Simulation summary

[r2SCAN+rVV10] Ge2 O8 Si1 Ti1 in #5: unit cell volume = 352.1 Å³, number of atoms in the cell = 24
[r2SCAN meta-GGA] As3 Bi1 S2 Y6 in #12: unit cell volume = 592.8 Å³, number of formula units Z = 2, volume per atom = 24.70 Å³
[r2SCAN+D3(BJ)] mercurous fluoride (HgF) in #216: unit cell volume (8 atoms) = 171.2 Å³, volume per atom = 21.40 Å³
[MS-PBEl] Cr1 Ta5 in #123: unit cell volume (6 atoms) = 100.1 Å³